Task: estimate the HSE06 result for Sr4BiPO in I4mm.
Answer: high-frequency dielectric constant ε∞ 7.05, index of refraction 2.66, double refraction 0.094, sub-bandgap reflectance 0.205 and electronic polarizability αe 32.4 Å³ per formula unit

Task: estimate the r2SCAN and r2SCAN+rVV10 result for Cs4SnO4 in #14.
Answer: high-frequency dielectric constant ε∞ 3.19, ionic dielectric constant 6.75, index of refraction 1.79, double refraction 0.021, sub-bandgap reflectance 0.080 and electronic polarizability αe 22.8 Å³ per formula unit